DFT results

Calculations on KCuSe [P63/mmc] with r2SCAN+rVV10 (remark: another defect is cheaper) yield a lowest antisite pair formation energy of 2.48 eV.